{"compound": "ZnSb₂", "space_group": "#92", "system": "temperature: 600, carriers: electrons, doping: 19", "method": "AMSET, without screening, in r2SCAN", "Seebeck coefficient with 10¹⁹ electrons per cm³ at 600 K by AMSET [μV/K]": -478}